Au3W on amorphous SiO2 by r²SCAN with HSE06 band edges (remark: a learned potential made the glass; doubtful) => Schottky barrier Φ_p 4.451 eV
RbCs4F5 (space group I4/m) by DFT-HSE06 => calculated minimum direct band gap 7.39 eV, calculated electronic band gap E_g with SOC included 7.25 eV